Simulation summary

Within r²SCAN, RhZn2Ga in P21/m, #11 (biaxially strained by -1% in the (001) plane) is found to have a D(E) averaged from about 0.2 eV below to about 0.2 eV above E_F of 0.361 states/eV per atom, a strain-induced change in total energy of 2.365 meV atom⁻¹ and a half-trace of the in-plane stress tensor (compression negative) of -2.541 GPa. Within GGA-PBEsol, C15 TaCr2 (uniaxial [111] strain of +2%, laterally clamped) is found to have a D(E) averaged from about 0.2 eV below to about 0.2 eV above E_F of 1.020 states/eV per atom, a strain-induced change in total energy of 6.184 meV atom⁻¹ and a uniaxial tensile stress (negative in compression) of 7.309 GPa.